Calculated properties

At the PBEsol+DMFT level, chromium vanadium phosphide (CrV3P4) [Pm, monoclinic] shows a Sommerfeld coefficient γ of 13.920 mJ/(mol K²).
At the r²SCAN+rVV10 level, C8H7BrO [Cc] shows a heat capacity at 50 K and constant volume of 48 J/(mol K), a heat capacity at 100 K and constant volume of 78 J/(mol K), a heat capacity at 200 K and constant volume of 124 J/(mol K), a heat capacity at 298 K and constant volume of 165 J/(mol K), a heat capacity at 600 K and constant volume of 265 J/(mol K) and a heat capacity at 1000 K and constant volume of 332 J/(mol K).
At the r2SCAN level, vanadium tin antimonide (VSnSb) [Fddd, orthorhombic] shows a distance to the convex hull of 91 meV atom⁻¹, a cohesive energy of 3.58 eV atom⁻¹, a DOS at the Fermi level of 0.55 per eV per atom, a bare electronic specific heat coefficient γ of 3.87 mJ/(mol K²), a mass per unit volume of 7.96 g/cc and a heat of formation with spin-orbit effects included of -0.088 eV atom⁻¹.
According to PBEsol+DMFT, the Y-Ru-Pt compound Y3Ru2Pt [P4/mmm, tetragonal] (on the lattice of Y3Ru2Ni) has a Sommerfeld coefficient γ of 5.538 mJ/(mol K²).
According to r2SCAN, lanthanum osmium silicide (LaOsSi) [P4/nmm, tetragonal] has a distance to the convex hull of 0.0 meV atom⁻¹, a cohesive energy of 6.28 eV atom⁻¹, a DOS at the Fermi level of 0.72 per eV per atom, a bare electronic specific heat coefficient γ of 5.13 mJ/(mol K²), a mass per unit volume of 9.08 g/cc and a heat of formation with spin-orbit effects included of -0.691 eV atom⁻¹.
According to r2SCAN, the Mg-Cu-Au compound Mg8Cu2Au [C2/m, monoclinic] has a distance to the convex hull of 58 meV atom⁻¹, a cohesive energy of 2.42 eV atom⁻¹, a DOS at the Fermi level of 0.33 per eV per atom, a bare electronic specific heat coefficient γ of 8.5 mJ/(mol K²), a mass per unit volume of 4.15 g/cc and a heat of formation with spin-orbit effects included of -0.157 eV atom⁻¹.
At the r²SCAN+rVV10 level, the Ga-Bi compound GaBi [Cmcm, orthorhombic] shows a distance to the convex hull of 135 meV atom⁻¹, a cohesive energy of 2.65 eV atom⁻¹, a DOS at the Fermi level of 0.45 per eV per atom, a bare electronic specific heat coefficient γ of 2.10 mJ/(mol K²), a mass per unit volume of 8.99 g/cc and a heat of formation with spin-orbit effects included of 0.136 eV atom⁻¹.
At the r2SCAN level, SrRhCuSb2 [P4/nmm] shows a distance to the convex hull of 47 meV atom⁻¹, a cohesive energy of 3.91 eV atom⁻¹, a DOS at the Fermi level of 0.42 per eV per atom, a bare electronic specific heat coefficient γ of 4.95 mJ/(mol K²), a mass per unit volume of 7.39 g/cc and a heat of formation with spin-orbit effects included of -0.660 eV atom⁻¹.
According to PBEsol+DMFT, the Rh-Co compound RhCo7 [Fm-3m, cubic] (on the lattice of RhCu7) has a Sommerfeld coefficient γ of 143.28 mJ/(mol K²).
At the r2SCAN level, scandium vanadium carbide (Sc2V2C3) [C2/m, monoclinic] shows a distance to the convex hull of 0.0 meV atom⁻¹, a cohesive energy of 6.41 eV atom⁻¹, a DOS at the Fermi level of 0.52 per eV per atom, a bare electronic specific heat coefficient γ of 8.61 mJ/(mol K²) and a mass per unit volume of 4.40 g/cc.
At the r2SCAN level, the V-Mo compound V13Mo3 [Amm2, orthorhombic] shows a distance to the convex hull of 9 meV atom⁻¹, a cohesive energy of 4.91 eV atom⁻¹, a DOS at the Fermi level of 1.22 per eV per atom, a bare electronic specific heat coefficient γ of 46.1 mJ/(mol K²) and a mass per unit volume of 7.17 g/cc.
According to r²SCAN+rVV10, In3TeSe3 [R-3, rhombohedral] has a vibrational contribution to the entropy at 50 K of 57.4 J/(mol K), a vibrational contribution to the entropy at 100 K of 134.4 J/(mol K), a vibrational contribution to the entropy at 200 K of 239.4 J/(mol K), a vibrational contribution to the entropy at 298 K of 305.9 J/(mol K), a vibrational contribution to the entropy at 600 K of 425.6 J/(mol K) and a vibrational contribution to the entropy at 1000 K of 514.5 J/(mol K).